Calculations on AlPO4 (I-4) with DFT (PBEsol) yield a unit cell volume of 189.2 Å³ and a number of atoms in the cell of 12.
Calculations on rock-salt YSb (Fm-3m) with r²SCANh yield a unit cell volume (8 atoms) of 239.4 Å³.
Calculations on NaPrSnSe3 (Imm2) with r²SCAN+rVV10 yield a unit cell volume (12 atoms) of 328.1 Å³ and a volume per atom of 27.34 Å³.
Calculations on MgCdO2 (Pmmn) with DFT (r2SCAN) yield a unit cell volume of 90.45 Å³, a number of atoms in the cell of 8 and a volume per atom of 11.31 Å³.